Simulation summary

junction between SrZrO3 and Ba0.5Pb0.5HfO3, (001) orientation, at the in-plane lattice constant of Ba0.5Pb0.5HfO3
functional: a dielectric-dependent hybrid with spin–orbit coupling
remark: this method failed a lab check: barrier for electrons
electron barrier from the first layer into the second: -0.660 eV

AgTaO3/PbTiO3 on SrTiO3(001)
functional: a dielectric-dependent hybrid with spin–orbit coupling
remark: this method failed a lab check: barrier for electrons
electron barrier from the first layer into the second: -0.308 eV

junction between AgSbO3 and K0.5Ag0.5SbO3, (001) orientation, at the in-plane lattice constant of AgSbO3
functional: a dielectric-dependent hybrid with spin–orbit coupling
remark: this method failed a lab check: barrier for electrons
electron barrier from the first layer into the second: 0.002 eV

junction between AlAsP (P fraction 0.8125) and In0.125Al0.625Ga0.25As0.375P0.625, (001) orientation, at the in-plane lattice constant of AlAs0.375P0.625
functional: HSE06 with spin–orbit coupling
electron barrier from the first layer into the second: 0.286 eV
hole barrier from the first layer into the second: -0.375 eV
calculated first layer's gap: 2.08 eV
calculated second layer's gap: 1.99 eV

junction between In0.0625Al0.125Ga0.8125N and In0.125Al0.5625Ga0.3125N, (0001) orientation, at the in-plane lattice constant of GaN
functional: HSE06 with spin–orbit coupling
electron barrier from the first layer into the second: 0.299 eV
calculated first layer's gap: 3.163 eV
calculated second layer's gap: 3.778 eV

Zn0.5625Mg0.4375S/Zn0.3125Mg0.6875S0.875Se0.125 on Zn0.5625Mg0.4375S(001)
functional: HSE06 with spin–orbit coupling
electron barrier from the first layer into the second: -0.008 eV
hole barrier from the first layer into the second: 0.017 eV
calculated first layer's gap: 3.785 eV
calculated second layer's gap: 3.794 eV

junction between In0.8125Al0.1875As0.625P0.375 and InAlAs (In fraction 0.625), (001) orientation, at the in-plane lattice constant of InP
functional: HSE06 with spin–orbit coupling
electron barrier from the first layer into the second: 0.081 eV
hole barrier from the first layer into the second: -0.041 eV
calculated first layer's gap: 1.108 eV
calculated second layer's gap: 1.149 eV

junction between Ge and SiGe (Ge fraction 0.03125), (110) orientation, at the in-plane lattice constant of Ge
functional: HSE06 with spin–orbit coupling
electron barrier from the first layer into the second: -0.439 eV
hole barrier from the first layer into the second: 0.531 eV
calculated first layer's gap: 0.716 eV
calculated second layer's gap: 0.809 eV

Hg0.0625Zn0.9375S0.4375Se0.5625/Al0.375Ga0.625As on Ge(110)
functional: HSE06 with spin–orbit coupling
remark: this method failed a lab check: barrier for electrons
electron barrier from the first layer into the second: 0.498 eV

junction between AlAs and GaPSb (Sb fraction 0.375), (001) orientation, at the in-plane lattice constant of GaAs
functional: HSE06 with spin–orbit coupling
electron barrier from the first layer into the second: 0.276 eV
hole barrier from the first layer into the second: -0.864 eV
calculated first layer's gap: 1.971 eV
calculated second layer's gap: 1.383 eV

junction between AlAs and AlP, (001) orientation, at the in-plane lattice constant of In0.1875Al0.8125P
functional: HSE06 with spin–orbit coupling
electron barrier from the first layer into the second: -0.257 eV
hole barrier from the first layer into the second: 0.555 eV
calculated first layer's gap: 1.799 eV
calculated second layer's gap: 2.097 eV

junction between β-Al1.25In0.5Ga0.25O3 and β-Al0.5In0.25Ga1.25O3, (010) orientation, at the in-plane lattice constant of β-Al1.25In0.5Ga0.25O3
functional: a dielectric-dependent hybrid with spin–orbit coupling
electron barrier from the first layer into the second: -0.205 eV
calculated first layer's gap: 5.591 eV
calculated second layer's gap: 5.130 eV